DFT results

LiSrAl3N4 (space group P-1) by r2SCAN with spin–orbit coupling → spin-orbit-induced spin splitting in the valence band 0.00 meV, coefficient α of the SOC-induced valence-band spin splitting 0.00 eV Å, spin splitting of the conduction band 0.00 meV, linear spin-splitting coefficient of the conduction band 0.00 eV Å
yttrium iron silicide (YFe3Si2) (space group P6_3/mmc) by r2SCAN meta-GGA → reflectance at a wavelength of 450 nm 46 %, reflectance at a wavelength of 550 nm 52 %, reflectance at a wavelength of 633 nm 55 %, reflectance at a wavelength of 650 nm 56 %
AlVO(BO3) (space group P2_1/c) by r2SCAN+DMFT at 600 K → magnetic-ion contribution to the states at the poorer edge of the DMFT gap (0 if there is no gap or a wide band sets it) 35 %
intermetallic La3Pd4Ga2 (space group C2/m) by r2SCAN meta-GGA → EFG tensor eigenvalue Vzz for Ga 6.31 ×10²¹ V/m², EFG asymmetry parameter η at the Ga site 0.16, magnitude of CQ(Ga) 26.1 MHz, highest zero-field quadrupole resonance frequency of the Ga nuclei 13.1 MHz